Calculated properties

| Formula | Space group | Method | Result |
|---|---|---|---|
| MgGa | I41/a | r2SCAN | volume of the unit cell 607.0 Å³; number of formula units Z 16 |
| Sc2Zr2Fe2SiGe3 | Cm | r2SCAN+rVV10 | volume of the unit cell 328.4 Å³; number of atoms in the cell 20 |
| BaTaO₂N | P4mm | r2SCAN | volume of the unit cell (5 atoms) 71.30 Å³ |
| Bi₁₆AuZr₁₅O₅₆ | P1 | r2SCAN | volume of the unit cell 1306 Å³; number of formula units Z 1; volume per atom 14.84 Å³ |
| C₁₈H₁₄O₂Se₂ | P1̄ | rVV10 | volume of the unit cell 382.8 Å³; number of formula units Z 1 |
| Na₂PdSe₂ | Cmc2₁ | PBEsol | volume of the unit cell (Z = 4) 443.8 Å³ |
| CdSnSiO5 | C2/c | r2SCAN+SOC | volume of the unit cell 390.3 Å³; number of atoms in the cell 32 |
| Ba8Bi4H2O | I4/mmm | HSE06 | volume of the unit cell (30 atoms) 1058 Å³ |
| Ag₃NbSe₄ | P4̄2m | PBEsol | volume of the unit cell 197.8 Å³; number of atoms in the cell 8 |
| Fe₄Co | I4/mmm | OFR2 | volume of the unit cell (10 atoms) 111.4 Å³ |
| Al₈C₃N₄ | R3̄m | PBEsol | volume of the unit cell (hexagonal axes, 45 atoms) 496.9 Å³; volume per atom 11.04 Å³ |
| InGa₃TlSb₅ | R3m | r2SCAN+rVV10+SOC | volume of the unit cell (hexagonal axes, 30 atoms) 935.9 Å³; volume per atom 31.20 Å³ |
| Ge₄SiO₄TeSe₅ | C2 | r2SCAN | volume of the unit cell (Z = 2) 873.9 Å³ |
| Sr₃As₁₀P₄ | P2₁/c | r2SCAN+rVV10 | volume of the unit cell (Z = 2) 862.6 Å³ |
| stannite Cu₂CdSnS₄ | - | r2SCAN+rVV10 | volume of the unit cell (Z = 2) 334.6 Å³; volume per atom 20.91 Å³ |
| La₃Sc₃As₂S | Cm | BEEF-vdW | volume of the unit cell 465.8 Å³; number of formula units Z 2 |